With rVV10, we obtain for PbPtS3Te (space group P3m1) a lowest optical-branch frequency at the BZ center (negative for an imaginary mode) of 13.06 cm^-1.
With DFT (r2SCAN), we obtain for CaReF6 (space group R-3m) (on the lattice of SrReF6) a lowest optical-branch frequency at the BZ center (negative for an imaginary mode) of 78.75 cm^-1.
With PET-OMat-S (machine-learned potential), we obtain for tetragonal CsCo2P2 (space group No. 139) (under uniaxial strain of +1.6% in the [001] direction, other dimensions fixed) a lowest optical-branch frequency at the BZ center (negative for an imaginary mode) of 60.08 cm^-1.
Calculations on tetragonal TiPt4Al3 (space group No. 139) (at the lattice parameters of TiRu4Al3) with DFT (r2SCAN) yield a lowest optical-branch frequency at the BZ center (negative for an imaginary mode) of 47.36 cm^-1.
With DFT-PBEsol, we obtain for rhombohedral Sr2AsCl (space group No. 166) (+2% (0001) biaxial strain) a lowest optical-branch frequency at the BZ center (negative for an imaginary mode) of 81.13 cm^-1, an average electronic part of the relative permittivity of 5.928 and a long-wavelength refractive index n_∞ averaged over polarisation directions of 2.435.
With hybrid DFT (HSE06), we obtain for SrNiSeO6 (space group P312) a lowest optical-branch frequency at the BZ center (negative for an imaginary mode) of 125.1 cm^-1.
With DFT (r2SCAN), we obtain for cubic MgYFe4 (space group No. 216) a lowest optical-branch frequency at the BZ center (negative for an imaginary mode) of 159.4 cm^-1.
With DFT (r2SCAN), we obtain for trigonal SrPbTeO6 (space group No. 149) ([0001]–[11-20] shear strain: +3%) a lowest optical-branch frequency at the BZ center (negative for an imaginary mode) of 88.17 cm^-1, an average electronic part of the relative permittivity of 3.625 and a long-wavelength refractive index n_∞ averaged over polarisation directions of 1.904.
Calculations on rhombohedral BaSr2Ga4O9 (space group No. 155) with DFT-PBEsol yield a lowest optical-branch frequency at the BZ center (negative for an imaginary mode) of -143.2 cm^-1, an average electronic part of the relative permittivity of 4.501, a long-wavelength refractive index n_∞ averaged over polarisation directions of 2.122 and a n_e − n_o of 0.045.
With DFT-PBEsol, we obtain for tetragonal SrMgPdSi2 (space group No. 119) a lowest optical-branch frequency at the BZ center (negative for an imaginary mode) of 112.8 cm^-1, a phonon-limited in-plane resistivity ρ_ab at 300 K of 14.65 μΩ cm, a ρ_ph(300 K) along c of 15.14 μΩ cm, a λ of 0.261 and a mean free path l_e of conduction electrons at 300 K of 12.86 nm.
With PET-OMAD-S (machine-learned potential), we obtain for orthorhombic Cd2STe (space group No. 31) (pressure: 0.5 GPa) a lowest optical-branch frequency at the BZ center (negative for an imaginary mode) of 29.13 cm^-1.
With HSE06+D3(BJ), we obtain for orthorhombic AsOF (space group No. 33) (under uniaxial strain of +1% in the [001] direction) a lowest optical-branch frequency at the BZ center (negative for an imaginary mode) of 49.75 cm^-1.
With DFT (r2SCAN), we obtain for orthorhombic SnGeO4 (space group No. 65) a lowest optical-branch frequency at the BZ center (negative for an imaginary mode) of 133.2 cm^-1.
With PET-MAD-S 1.6 (machine-learned potential), we obtain for rhombohedral K2LiSb (space group No. 160) a lowest optical-branch frequency at the BZ center (negative for an imaginary mode) of 100.1 cm^-1.
Calculations on monoclinic YBS3 (space group No. 12) (+2.25% (001) biaxial strain) with DFT-PBEsol yield a lowest optical-branch frequency at the BZ center (negative for an imaginary mode) of 107.2 cm^-1.
With DFT (r2SCAN), we obtain for cubic Zr3AlC (space group No. 221) (at the lattice parameters of Ti3AlC) a lowest optical-branch frequency at the BZ center (negative for an imaginary mode) of 203.5 cm^-1.